At the rVV10 level, tetradymite-type Sb2SeTe2 in R-3m (at 4 GPa) shows a frequency of the lowest Γ-point optical mode (negative values denote imaginary frequencies) of 52.37 cm-1.